Computed values

HSE06+D3 predicts that tetragonal TeSeO4 (space group P4_2/n) has a total magnetic moment of 0.00 μB per formula unit.